When Bi2O3 in P63mc is calculated with DFT-PBE, the unit cell volume (Z = 4) is 316.8 Å³.
We ran DFT-r2SCAN on orthorhombic HfWB2 in Amm2, No. 38 and found that its unit cell volume is 90.96 Å³ and its number of formula units Z is 2.
We ran DFT-r2SCAN on orthorhombic Ti13Bi3 in Amm2, No. 38 and found that its unit cell volume (32 atoms) is 604.8 Å³.
We ran DFT-r2SCAN on K3ReO5 in R-3 and found that its unit cell volume (hexagonal axes, Z = 6) is 1191 Å³ and its volume per atom is 22.06 Å³.